r²SCAN+U run on FeHoO3 perovskite, at 600 K finished: wavenumber below which vibrational modes carry 50% of the heat current = 62 cm^-1, wavenumber below which vibrational modes carry 90% of the heat current = 278 cm^-1
r²SCAN+rVV10 run on PuSb (space group P4/mmm) finished: real relative permittivity (n² − k²) at 633 nm = 0.62, imaginary part of the dielectric function at 633 nm = 19
BLYP+D3(BJ) run on ordered BBr1.5I1.5 (space group Pm) finished: computed direct band gap = 2.736 eV
DFT-LDA run on HfTi2C3 (space group Immm) finished: E_f = -0.9 eV atom⁻¹
r2SCAN meta-GGA run on Nb5TaC6 (space group C2/m) finished: incompressibility = 316 GPa
r²SCAN+rVV10 shifted to the HSE06 gap run on Sc2Se3 (space group R-3m) finished: RI (long-wavelength limit) = 2.69, electronic contribution to the dielectric constant = 7.23, 589 nm refractive index = 3.01, birefringence in the long-wavelength limit = 0.227, birefringence at a wavelength of 589 nm = 0.325, absorption threshold for vertical transitions at α = 1 μm⁻¹ = 2.73 eV
r2SCAN meta-GGA run on Mo4MgSrO14 (space group P-1) finished: cell volume per atom = 15 Å^3/atom
r2SCAN meta-GGA run on Ni2VP3 (space group Pmc2_1), (120) surface, no spin finished: electron work function = 5.0 eV
r2SCAN meta-GGA run on La4Ni2Zn3 (space group P2/m), (100) surface, ending in Zn over La and, on the other side, ending in La over Zn finished: mean surface excess energy per unit area = 0.86 J/m², mean tensile surface stress τ (in-plane average) = 0.5 N/m
r2SCAN meta-GGA run on spinel In2MgS4 finished: heat capacity per unit mass at 300 K = 0.420 kJ/(kg K)
r2SCAN meta-GGA run on Ca8Mg2Al (space group Imm2) finished: Ca 3d partial density of states at the Fermi level per eV per Ca atom = 0.72, Al 3p partial density of states at the Fermi level per eV per Al atom = 0.76
r2SCAN meta-GGA run on WBe12 (space group I4/mmm) finished: λ_dip (reflectance) = 500 nm, reflectivity at the dip wavelength = 36 %
r2SCAN meta-GGA run on Ca6MnN5 (space group P63/mcm) finished: mean on-site force constant Φii of Ca = 120 N/m, mean on-site force constant Φii of Mn = 470 N/m, mean on-site force constant Φii of N = 157 N/m
r²SCAN50 run on Zn5CdSeTe5 (space group P3m1), I-on-Se substitution, 1 in 4 (remark: doubtful) finished: computed widest gap in the density of states around EF = 1.789 eV, net spin magnetic moment per cell = 1 Bohr magnetons
r²SCAN+rVV10 run on CoLa2Sb4 (space group P-4m2) finished: ρλ along the worst axis = 257 ×10⁻¹⁶ Ω m²
HSE06 hybrid DFT run on Ca3Cu2O5 (space group Immm), (010) surface, 3.8 Å film (remark: doubtful: this k-mesh is coarse for a metal) finished: surface IP = 4.3 eV